Q: What does DFT (r2SCAN) give for Co4 H1 Sb3 Sn1 Ti4 in Cm, #8?
A: The calculated least direct gap is 0.94 eV.

Task: estimate the DFT (r2SCAN) result for Sc5WRu6 in Cmmm.
Answer: electrons per atom (filled shells, Sc 3d) 1.8, band centre from the Fermi level (filled shells, Sc 3d) -1.92 eV, electrons per atom (filled shells, W 5d) 4.7, band centre from the Fermi level (filled shells, W 5d) -3.11 eV, electrons per atom (filled shells, Ru 4d) 7.5 and band centre from the Fermi level (filled shells, Ru 4d) -2.01 eV

Task: estimate the DFT (r2SCAN) result for Pd8GaSe2 (palladium gallium selenide) in P-1, #2.
Answer: field gradient Vzz (Ga) 5.38 ×10²¹ V/m², field gradient's asymmetry (Ga) 0.36, quadrupole coupling size (Ga) 22.2 MHz, highest NQR line (Ga) 11.4 MHz, field gradient Vzz (Se) 4.12 ×10²¹ V/m² and field gradient's asymmetry (Se) 0.83

Task: estimate the hybrid DFT (HSE06) result for substitutional W on the Cd site in rock-salt CdSe (on 1 of 16 sublattice sites) (remark: doubtful: it includes the strain energy of another functional's geometry).
Answer: substitution energy 3.57 eV

Task: estimate the r2SCAN with HSE06 band edges result for substitutional Sm on the In site in Ba2 F1 In1 O3 in P4/nmm, #129.
Answer: zero phonon line (electron capture at charge +1) 3.42 eV, relaxation energy (electron capture at charge +1) 0.95 eV, mean phonon energy (electron capture at charge +1) 43 meV, lower bound on the Huang Rhys factor (electron capture at charge +1) 21.8, classical barrier to nonradiative capture (electron capture at charge +1) 1.61 eV and emission peak if radiative (electron capture at charge +1) 2.47 eV

Task: estimate the r2SCAN+rVV10 result for Cs2Bi2SnS6 in C2/m.
Answer: distance to the next valence band 0.41 eV

Q: What does PBEsol+D3 give for BaGa2O4 in Fd-3m (remark: doubtful: it includes the strain energy of another functional's geometry)?
A: The energy of formation is -2.19 eV/atom.

Q: What does DFT (r2SCAN) give for K3ZnF6 (potassium zinc fluoride) in P-1, #2?
A: The magnetisation is 0.072 T and the spin polarisation at Fermi level is -100 %.

Q: What does DFT (r2SCAN) give for the amorphous-SiO2/mostly crystalline HfO2 interface with an oxide layer of Ti and Bi in a 75:25 ratio (remark: a learned potential made the glass)?
A: The threshold shift is -0.280 V, the added thickness is 2.598 Å and the energy per cation from its crystalline oxide is -0.048 eV.

Q: What does hybrid DFT (HSE06) give for LaCeBr6 in Amm2?
A: The calculated band gap is 3.81 eV.

Task: estimate the hybrid DFT (HSE06) result for LiSmCu2P2 in P-3m1.
Answer: undoped Seebeck coefficient (300 K) -9 μV/K, undoped Seebeck coefficient (600 K) -14 μV/K and undoped Seebeck coefficient (900 K) -14 μV/K

Task: estimate the r2SCAN+rVV10 result for I-42d ZnGeP2(100) on I-42d ZnSiAs2(100), fit 3.
Answer: shortest distance across 2.28 Å

Task: estimate the DFT (r2SCAN) result for CoCuP (cobalt copper phosphide) in P4/nmm, #129.
Answer: magnetisation 0.14 T and spin polarisation at Fermi level 39 %

Task: estimate the DFT (PBEsol) result for CsNaHgS2 (cesium sodium mercury sulfide) in I-4m2, #119 (remark: doubtful).
Answer: mean electronic relative permittivity 5.910 and long-wavelength refractive index (mean over directions) 2.431

Task: estimate the r2SCAN+U result for ScCrV2O6 (scandium chromium vanadium oxide) in P1, #1.
Answer: largest spin moment within a sphere 2.41 μB

Task: estimate the r2SCAN+D3(BJ) result for NbMoSe4 (niobium molybdenum selenide) in P-3m1, #164 (+1.5% [11-20] uniaxial strain, lateral dimensions fixed).
Answer: mean distance to the nearest neighbour 2.561 Å, shortest distance from Mo to its first shell of neighbours 2.542 Å and longest distance from Mo to its first shell of neighbours 2.554 Å

Task: estimate the DFT (r2SCAN) result for AmBO3 in Pnma.
Answer: field gradient Vzz (B) 2.72 ×10²¹ V/m², field gradient's asymmetry (B) 0.11, quadrupole coupling size (B) 2.67 MHz and highest NQR line (B) 1.34 MHz

Task: estimate the r2SCAN+rVV10 result for amorphous (HfO2)0.901(Al2O3)0.099 (remark: a learned potential made the glass).
Answer: density 8.685 g/cm³, Young's modulus 156 GPa, mean coordination of the cations 6.14, mean bond length 2.073 Å and formation energy -3.65 eV/atom

Task: estimate the DFT (PBEsol) result for the Zr-Mo-Rh compound Zr2MoRh in Fm-3m, #225.
Answer: density of states within about 0.2 eV of the Fermi level 0.790 states/eV per atom, mean Fermi velocity 3.722 10⁵ m/s, shear modulus (Hill average) 73.95 GPa, Young's modulus (Hill average) 194.5 GPa, elastic constant C11 317.5 GPa and elastic constant C12 104.2 GPa

Q: What does r2SCAN+rVV10 give for orthorhombic CaTiO3(010) with a cubic Na2Te(110) overlayer?
A: The work of separation is 0.706 J/m², the shortest distance across is 2.31 Å and the interface dipole is -0.0405 eV.

Task: estimate the DFT (r2SCAN) result for B2 Cu5 O10 Sn1 in P2_1/c, #14.
Answer: calculated band gap 0.96 eV

Task: estimate the DFT (r2SCAN) result for the Yb-Ir-Ga compound Yb3Ir3Ga8 in Immm, #71.
Answer: states at the Fermi level 0.89 per eV per atom

Task: estimate the DFT (r2SCAN) result for the Mg-Bi compound Mg15Bi in P-6m2, #187.
Answer: plasma frequency 4.68 eV, rms Fermi velocity 7.14 ×10⁵ m/s, resistivity times mean free path 17.0 ×10⁻¹⁶ Ω m², lowest plasma frequency 4.65 eV, highest plasma frequency 4.74 eV and resistivity times mean free path along best axis 16.5 ×10⁻¹⁶ Ω m²

Q: What does DFT (r2SCAN) give for NaBa2AgO4 (sodium barium silver oxide) in P4/mmm, #123?
A: The energy above hull is 0.0 meV/atom, the cohesive energy is 4.29 eV/atom and the density is 5.82 g/cm³.

Task: estimate the r2SCAN+rVV10 result for LaMg3As3 (lanthanum magnesium arsenide) in R-3, #148 (calculated at 600 K).
Answer: frequency below which heat is carried (50%) 45 cm-1 and frequency below which heat is carried (90%) 93 cm-1

Task: estimate the DFT (r2SCAN) result for the W-Mo compound W5Mo7 in P2/m, #10.
Answer: reflectance (450 nm) 57 %, reflectance (550 nm) 57 %, reflectance (633 nm) 58 % and reflectance (650 nm) 58 %

Task: estimate the MVS result for Co2Pd2Si (cobalt palladium silicide) in Cmmm, #65.
Answer: net moment 0.71 μB/atom

Q: What does DFT (r2SCAN) give for Hf/Ge(110)?
A: The interface energy is -0.95 J/m².

Task: estimate the r2SCAN+U result for Cl2 Co1 O6 Se2 Sr2 in P2_1/c, #14.
Answer: bulk over shear modulus 2.12, longitudinal sound speed 4.70 km/s, transverse sound speed 2.53 km/s, mean sound speed 2.82 km/s, Debye temperature 331 K and minimum lattice thermal conductivity 0.84 W/(m K)

Task: estimate the DFT (r2SCAN) result for K2CuAl3Te6 (potassium copper aluminum telluride) in C2/c, #15.
Answer: net moment 0.00 μB/atom

Task: estimate the DFT (r2SCAN) result for crystalline Ru3Al on amorphous HfSiO4, with 2 interfacial O atoms per nm² (remark: a learned potential made the glass).
Answer: work function of the parted electrode 4.931 eV and unrelaxed work of separation 1.266 J/m²

Q: What does r2SCAN+U+rVV10 give for Rb3NaMn2Br9 (rubidium sodium manganese bromide) in P-3m1, #164?
A: The resistivity times mean free path along worst axis is 394 ×10⁻¹⁶ Ω m² and the spin polarisation of current is 100 %.